r2SCAN+D4+SOC run on Ag3BiS4 in I-42m finished: unit cell volume = 392.9 Å³, number of atoms in the cell = 16
PET-MAD-S 1.6 (machine-learned potential) run on BaPtAl in P-6m2 finished: cell volume V = 81.47 Å³, number of atoms in the cell = 3, volume per atom = 27.16 Å³
r2SCAN meta-GGA run on Ba2AgAu in Pmc21 finished: unit-cell volume (Z = 2) = 277.6 Å³
GGA-PBE run on K3Ca3CoSb4 in P63mc finished: unit cell volume (22 atoms) = 733.9 Å³
RPBE run on tetragonal perovskite SrSnO3 finished: cell volume V (Z = 4) = 288.0 Å³
r2SCAN+U+rVV10 run on CsTlMnCl4 in P2_1/m finished: unit cell volume (Z = 2) = 428.3 Å³
r2SCAN meta-GGA run on Y5FeTe4 in I4/m finished: unit cell volume (Z = 2) = 572.5 Å³, volume per atom = 28.63 Å³
CHGNet 0.3.0+D3(BJ) (machine-learned potential) run on W2Mo2SSe7 in Cm finished: unit cell volume = 469.1 Å³, number of formula units Z = 2
PET-OMAD-S (machine-learned potential) run on Au2SnSb in P4/mmm finished: cell volume (Z = 1) = 90.73 Å³
GGA-PBEsol run on Ti4RuPd in P4/mmm finished: unit-cell volume = 90.63 Å³, number of atoms in the cell = 6, volume per atom = 15.11 Å³
PET-OMAD-S (machine-learned potential) run on In5Al2N3As4 in R3m finished: volume of the conventional unit cell (hexagonal axes) = 873.4 Å³, number of formula units Z = 3
GGA-PBEsol run on Y4Al2O9 in P2_1/c finished: cell volume (Z = 4) = 805.3 Å³
vdW-DF2 run on MgY2O4 in Cmce finished: unit cell volume = 370.7 Å³, number of formula units Z = 4
r2SCAN meta-GGA run on Hf2MnRh in P4/mmm finished: unit cell volume (4 atoms) = 64.74 Å³
GGA-PBEsol run on Mg3YZn4 in P4/mmm finished: conventional cell volume (Z = 1) = 146.7 Å³
GGA-PBEsol run on PdLi4 in Immm finished: volume of the unit cell (10 atoms) = 157.0 Å³